{"formula": "Cs2Se3Sn", "sg": "C2/m", "xc": "r2SCAN+rVV10", "electron effective mass [m0]": 1.10}
{"formula": "Ba2GeP2", "sg": "P21/c", "xc": "r2SCAN+rVV10", "electron effective mass [m0]": 0.57}
{"formula": "CaMgMo2O8", "sg": "P2", "xc": "r2SCAN", "remark": "doubtful", "electron effective mass [m0]": 4.02}
{"formula": "Hg4MgS3Se2", "sg": "R3m", "xc": "HSE06", "remark": "doubtful: the gap is so narrow that the bands may be inverted", "electron effective mass [m0]": 0.05}
{"formula": "carbon dioxide (CO2)", "sg": "P42/mnm", "xc": "r2SCAN+D3(BJ)", "electron effective mass [m0]": 0.71}
{"formula": "F6SrZn2", "sg": "C2/m", "xc": "r2SCAN+D3(BJ)-ATM", "electron effective mass [m0]": 0.55}
{"formula": "indium sulfide (In2S3)", "sg": "Cm", "xc": "r2SCAN+rVV10", "electron effective mass [m0]": 0.42}
{"formula": "BaGa2H6", "sg": "R3m", "xc": "GAM", "remark": "doubtful", "electron effective mass [m0]": 1.32}
{"formula": "BrPZn2", "sg": "P-4m2", "xc": "r2SCAN", "electron effective mass [m0]": 0.35}
{"formula": "CaN4P2", "sg": "Cc", "xc": "r2SCAN", "electron effective mass [m0]": 1.10}
{"formula": "Mg2VO2(BO3)", "sg": "Pbam", "xc": "r2SCAN+U", "electron effective mass [m0]": 5.70}
{"formula": "HfLaO6Ta", "sg": "P42nm", "xc": "TM", "electron effective mass [m0]": 2.10}